SrGa2Se4 (Cccm) by r2SCAN+rVV10 => bulk modulus K 36 GPa
YScO2 (No. 166) by r2SCAN => bulk modulus K 123 GPa
Pd2AgZn9 (No. 123) by r2SCAN => bulk modulus K 120 GPa
BaLaAg10 (No. 47) by r2SCAN => bulk modulus K 71 GPa